{"formula": "MoCoAs", "sg": "Pnma, orthorhombic", "xc": "r2SCAN", "energy above the ground-state hull [meV per atom]": 94, "cohesive energy [eV per atom]": 4.53, "electronic density of states at the Fermi level N(E_F) [per eV per atom]": 0.27, "bare linear specific-heat coefficient γ_b [mJ/(mol K²)]": 1.92, "mass density [g/cm3]": 9.58}
{"formula": "Ti₈Si₂CN₃", "sg": "Cm, monoclinic", "xc": "PBEsol+DMFT", "coefficient of the T-linear term in the electronic heat capacity [mJ/(mol K²)]": 18.06}
{"formula": "ZrNiRhZn", "sg": "I4̄m2, tetragonal", "xc": "r2SCAN", "energy above the ground-state hull [meV per atom]": 52, "cohesive energy [eV per atom]": 4.90, "electronic density of states at the Fermi level N(E_F) [per eV per atom]": 0.34, "bare linear specific-heat coefficient γ_b [mJ/(mol K²)]": 3.20, "mass density [g/cm3]": 9.01}
{"formula": "BaPtIn₃", "sg": "P4/nmm, tetragonal", "xc": "r2SCAN", "energy above the ground-state hull [meV per atom]": 0.0, "cohesive energy [eV per atom]": 3.68, "electronic density of states at the Fermi level N(E_F) [per eV per atom]": 0.53, "bare linear specific-heat coefficient γ_b [mJ/(mol K²)]": 6.20, "mass density [g/cm3]": 8.33, "formation energy with SOC [eV per atom]": -0.689}